Simulation summary

compound; symmetry; functional; remark; net moment [μB/formula unit]
orthoferrite SmFeO3; Pnma; vdW-DF-cx; "in its own antiferromagnetic order; 4f moments left out"; 0.00
zinc hydroxyfluoride (Zn(OH)F); Pnma; DFT-r2SCAN; -; 0.00
Ir6Mn3CrNb2; C2/m; DFT-PBEsol; "doubtful; another spin order may be lower"; 4.11
TiNi2BiO6; P212121; r²SCAN+U+rVV10; -; 3.0
cesium auride (CsAu); P63/mmc; r²SCAN+rVV10; -; 0.00
CeLiNa2Cl6; P21/c; r²SCAN+U; -; 1.0
orthorhombic aluminum molybdate; -; DFT-r2SCAN; -; 0.00
TlAlF4; I4/mcm; DFT-r2SCAN; -; 0.00
Pt3Ir3Cr2; Fmmm; DFT-PBEsol; another spin order may be lower; 3.91
Al3PtTi2; P63/mmc; DFT-PBEsol; -; 0.43
Y4BaSi5O17; P21/m; DFT-r2SCAN; -; 0.00
CuIr4Fe3; P4/mmm; DFT (LDA); not the ground state; 5.32
CsCl-type neptunium arsenide; Pm-3m; DFT-HSE06; -; 3.96
barium thioaluminate (BaAl2S4); I422; DFT-r2SCAN; -; 0.00
ZnMg2Sb2; P3m1; r²SCAN+rVV10; -; 0.00
TlAl5Cr2O12; R-3; r²SCAN+rVV10; -; 0.00
Y4ZnS3; Pm-3m; DFT-r2SCAN; -; 0.00
spinel cobalt chromite; -; AM05; -; 0.00
VTlHBr2; Cmcm; DFT-HSE06; -; 0.00
CrMg6; Fm-3m; DFT-PBEsol; not the ground state; 3.53
PtBa5; Cm; DFT-r2SCAN; -; 0.00
SnCdFr2Po4; C2; DFT-r2SCAN; -; 0.00
dolomite-type MgSnB2O6; -; DFT-r2SCAN; -; 0.00
Zn4TeSe3; I-42m; DFT-r2SCAN; -; 0.00